Simulation summary

B1 TiC, external pressure of 3 GPa by r2SCAN (remark: without LO-TO splitting) => highest optical phonon frequency at Γ 519 cm^-1
V4C2N (P21/m, no. 11) by r2SCAN => ρ 5.86 g/cm^3, E_coh 6.31 eV per atom, electronic DOS g(E_F) 0.525 per eV per atom
ZrGa2 (Cmmm) by r2SCAN => intraband plasma energy at the r2SCAN level 4.20 eV, electrical resistivity of a square nanowire 8 nm wide at room temperature (r2SCAN) 30.0 μΩ·cm, phonon contribution to the resistivity at 77 K (Ziman formula, r2SCAN meta-GGA) 3.17 μΩ·cm, temperature coefficient of the phonon-limited resistivity at room temperature in r2SCAN 0.36 % per K, Drude momentum relaxation time at room temperature calculated with r²SCAN 13.6 fs, resistivity ratio of the least conductive to the most conductive direction at the r2SCAN level 1.77
Ti3O2N2H (P-3m1, no. 164) by PBE => mean atomic volume 9.3 Å³ per atom
Fe2CoIr (Fm-3m) by r2SCAN+rVV10 => saturation magnetization 2.15 T, energy of the lowest non-ferromagnetic order relative to the ferromagnetic state 135.8 meV per magnetic atom
ScH6B (Pban, no. 50) by r2SCAN+D4 => ρ 1.81 g/cm^3, energy above the convex hull of competing phases 36 meV/atom, electronic DOS g(E_F) 0.03 per eV per atom
ordered Sc0.5In0.5N (R-3m, no. 166) by PBEsol => mean atomic volume 11.9 Å³ per atom
intermetallic Ca4Cd3 (I4/mmm, no. 139) by r2SCAN => ρ 3.94 g/cm^3, energy above the convex hull of competing phases 0 meV/atom, E_coh 1.98 eV per atom, electronic DOS g(E_F) 0.66 per eV per atom
sodium thallium oxide (NaTlO2) (R-3m, no. 166) by a calculation of effective masses (r2SCAN on HSE06's structure, without spin-orbit coupling) => r2SCAN-calculated average m_h* 2.70 m₀, electron density-of-states effective mass 0.26 m₀, effective electron mass m_n* in the direction of lowest mass 0.26 m₀, m*_e along the heaviest axis 0.30 m₀, CB to CB+1 separation ΔE at the CBM k-point 4.79 eV, hole density-of-states effective mass 5.40 m₀
Ta2NbSi (I-4) by PBE => ρ 11.72 g/cm^3, energy above the convex hull of competing phases 24 meV/atom, E_coh 7.38 eV per atom, electronic DOS g(E_F) 0.67 per eV per atom
+0.5%-strained GaP with Zn doping of 1×10¹⁵ cm⁻³ by VASP (r2SCAN) => dopant binding energy E_B 53.9 meV, root-mean-square radius 2.14 nm, freeze-out temp. 93.5 K
barium iron oxide (Ba3FeO4) (P63/m, no. 176) by r2SCAN+U => ΔH_f -2.53 eV per atom